DFT results

formula	space group	functional	vibrational free energy (50 K) [meV/atom]	vibrational free energy (100 K) [meV/atom]	vibrational free energy (200 K) [meV/atom]	vibrational free energy (298 K) [meV/atom]	vibrational free energy (600 K) [meV/atom]	vibrational free energy (1000 K) [meV/atom]
Y2MgGeO6	R-3	r2SCAN meta-GGA	68	66	56	40	-46	-216
Rb2Ti(IO3)6	R-3	r2SCAN meta-GGA	60	57	43	21	-83	-278
tetragonal V3As2O9	P4bm, tetragonal	r2SCAN+U+rVV10	74	73	65	49	-32	-193
monoclinic KCu3S2	C2/m, monoclinic	r2SCAN meta-GGA	28	22	0.0	-34	-181	-435